TiMoGe [Pnma], at 7.5 GPa / OFR2 / electronic density of states near the Fermi level (within about 0.4 eV) 0.508 states/eV per atom
Pb2SeS [R-3m] / r²SCAN+rVV10 / average QTAIM atomic volume of Pb 25.0 Å3 / average QTAIM atomic volume of Se 31.9 Å3 / average QTAIM atomic volume of S 28.4 Å3
Si2Te3 [C2/c] / HSE06 / computed band-gap energy 1.8 eV [measured: Si2Te3 (hexagonal, P-31c): band gap 1.89 eV]
monoclinic Al1 As5 Ga1 In3 [Cm], at 4 GPa / HSE06 / computed smallest direct gap 1.253 eV
hexagonal Ce1 H2 I4 Y1 [P$\bar{6}$m2] / r²SCAN+rVV10 shifted to the HSE06 gap / n$_{⊥c}$ (λ = 589 nm) 2.13 / c-axis refractive index at 589 nm 2.10
orthorhombic Mo3 Nb1 W4 [Pmmm] / r²SCAN / compression modulus 282 GPa
tetragonal Ca1 Cu2 Si2 [I4/mmm], holes / r²SCAN + spin-orbit coupling (remark: The undoped crystal's own electrons and holes change the coefficient by 10 μV/K or more up to 10²¹ per cm³ at 300 K, up to 10²¹ at 600 K and up to 10²¹ at 900 K, and the second set's often at heavier doping and lower temperature too. Those values hang on the overlap, and on giving electrons and holes the same relaxation time. r2SCAN can close a real gap) / S at carrier concentration 1e+18 cm⁻³ and T = 600 K 3 uV/K / S at carrier concentration 1e+19 cm⁻³ and T = 600 K 3 uV/K / S at carrier concentration 1e+20 cm⁻³ and T = 600 K 3 uV/K / S at carrier concentration 1e+21 cm⁻³ and T = 600 K 2 uV/K
orthorhombic Ag2 Sc3 Y1 [Pmc2$_{1}$] / r²SCAN / imaginary dielectric function ε$_{2}$ (interband only) at 0.5 eV 52 / imaginary dielectric function ε$_{2}$ (interband only) at 0.75 eV 38 / imaginary dielectric function ε$_{2}$ (interband only) at 1 eV 32 / imaginary dielectric function ε$_{2}$ (interband only) at 1.25 eV 29 / imaginary dielectric function ε$_{2}$ (interband only) at 1.5 eV 24 / imaginary dielectric function ε$_{2}$ (interband only) at 2 eV 13
monoclinic Bi2 Co1 Rh1 Ti2 [Pm] / r²SCAN / elastic stiffness constant C$_{46}$ -8.0 GPa
cubic Cr1 F6 Rb3 [Fm$\bar{3}$m] / r²SCAN+rVV10 / enthalpy of formation -3.1 eV atom⁻¹
hexagonal F2 I1 Na1 [P6$_{3}$/mmc] / PBEsol+D3(BJ) (remark: doubtful: the cell is unstable against strain in DFT) / c$_{11}$ 43.75 GPa / c$_{12}$ 14.00 GPa / c$_{13}$ 18.01 GPa / c$_{33}$ 56.26 GPa / c$_{44}$ -37.63 GPa
tetragonal Be1 Cu2 Si1 Te4 [I$\bar{4}$] / DD-r²SCANH with spin-orbit coupling / computed band-gap energy 1.1 eV